Simulation summary

With DFT (r2SCAN), we obtain for TaNb₂C₂ (0001) (R3̄m, #166) a surface formation energy of 2.5 J m-2.
With DFT (r2SCAN), we obtain for the (150) surface of TiNbB (Cmcm) a surface formation energy of 2.5 J m-2.
With DFT (r2SCAN), we obtain for Cu₂HgSiSeS₃ (001) (Cm, #8) (remark: may be polar) a surface formation energy of 0.9 J m-2.
With hybrid DFT (HSE06), we obtain for Y₂AgSe (001) (Cmcm, #63) (t_film = 6.2 Å) (remark: doubtful: it includes the strain energy of another functional's geometry) a surface formation energy of 1.0 J m-2.
Calculations on Ti₂Pd₂In (100) (P4/mbm, #127) (t_film = 7.4 Å) with DFT (LDA) (remark: doubtful: it includes the strain energy of another functional's geometry) yield a surface formation energy of 2.1 J m-2.
With DFT (r2SCAN), we obtain for orthorhombic barium orthosilicate (210) a surface formation energy of 0.8 J m-2.
Calculations on Ag₂HgSiSeS₃ (001) (Cm, #8) with DFT (r2SCAN) yield a surface formation energy of 0.3 J m-2.
With DFT (r2SCAN), we obtain for the (112) surface of TiW3 (Immm) (ending in TiW3 over TiW3) a surface formation energy of 3.1 J m-2.